Within r²SCAN+U, Mg₂FePtO₆ (space group R3) is found to have a cell volume (hexagonal axes) of 313.8 Å³ and a number of formula units Z of 3. Within r2SCAN, MgTi₂Ir₃ (space group P4/mmm) is found to have a cell volume (Z = 1) of 89.93 Å³ and a volume per atom of 14.99 Å³. Within r2SCAN, Tl₅Se₄ (space group P-3m1) is found to have a cell volume of 261.8 Å³ and a number of formula units Z of 1. γ-MgH2 (space group Pbcn) was studied in PBEsol, where its cell volume equals 118.2 Å³ and its number of formula units Z equals 4.